Computed values

Formula; Space group; Functional; Conventional cell volume (6 atoms) [Å³]
TaNSe; P4/nmm; PBE; 84.15